* Sc2NbVO8 (Amm2): PBEsol (remark: doubtful) harmonic mean of the directional hole effective masses 2.171 m_0
* PbHgSe2 (No. 156): PBEsol (remark: doubtful: the gap is so narrow that the bands may be inverted) harmonic mean of the directional hole effective masses 0.588 m_0
* RuFeP4 (P2/m): r²SCAN (remark: doubtful) harmonic mean of the directional hole effective masses 0.640 m_0
* SrPbSn2O6 (I-42m), +3% biaxial strain in the (100) plane: WC harmonic mean of the directional hole effective masses 1.171 m_0